{"compound": "YAl2Ge", "space_group": "P4/mmm", "method": "r²SCAN", "density of states at the Fermi level [per eV per atom]": 0.33}
{"compound": "SnGeSi4", "space_group": "P3m1", "method": "GFN1-xTB (tight binding)", "minimum optical phonon frequency ω_min at the Γ point (imaginary modes negative) [1/cm]": 43.46}
{"compound": "HfZrO4", "space_group": "P-4m2", "system": "neutral Zr vacancy, Zr-rich limit", "method": "r²SCAN", "unrelaxed defect formation energy [eV]": 18.21, "net moment change [Bohr magnetons]": 2}
{"compound": "HfNbSi2As2", "space_group": "P4mm", "method": "r²SCAN", "imaginary dielectric function ε2 (interband only) at 0.5 eV": 34, "imaginary dielectric function ε2 (interband only) at 0.75 eV": 20, "imaginary dielectric function ε2 (interband only) at 1 eV": 17, "imaginary dielectric function ε2 (interband only) at 1.25 eV": 17, "imaginary dielectric function ε2 (interband only) at 1.5 eV": 14, "imaginary dielectric function ε2 (interband only) at 2 eV": 15}
{"compound": "HfTiB4", "space_group": "P6/mmm", "method": "r²SCAN", "volume per atom [Å³/atom]": 9.2}
{"compound": "SrRuO4", "space_group": "I41/amd", "method": "r²SCAN", "incompressibility [GPa]": 65}
{"compound": "Mo2VN3", "space_group": "Amm2", "method": "GGA-PBEsol", "mean density of states in a window of roughly ±0.2 eV centred on EF [states/eV per atom]": 0.492, "shear modulus (VRH average) [GPa]": 222.2, "Hill Young's modulus EH [GPa]": 555.6, "ħω_p (directional average) [eV]": 5.576, "product of resistivity and electron mean free path, averaged over directions [10⁻¹⁶ Ω m²]": 7.964, "νH": 0.250}
{"compound": "YCr2SbO8", "space_group": "P21", "method": "r²SCAN+U", "ΔEf [eV atom⁻¹]": -2.17}
{"compound": "Sr2Ni2AsP", "space_group": "P-6m2", "method": "r²SCAN", "total magnetic moment per atom [μB per atom]": 0.03}
{"compound": "K2Mo2O7", "space_group": "P-1", "method": "r²SCAN", "one-dimensional rms displacement of K atoms at 298 K [Å]": 0.154, "one-dimensional rms displacement of Mo atoms at 298 K [Å]": 0.108, "one-dimensional rms displacement of O atoms at 298 K [Å]": 0.140}
{"compound": "Sc6HfZr3", "space_group": "P21/m", "method": "r²SCAN", "calculated band gap [eV]": 0.00}
{"compound": "Ba2Zn6GaAl", "space_group": "C2/m", "method": "r²SCAN", "density of states at the Fermi level [per eV per atom]": 0.46}